{"formula": "Na3Cr3SiS8", "sg": "R-3m", "xc": "r2SCAN meta-GGA", "distance to the next valence band of its spin [eV]": 0.00}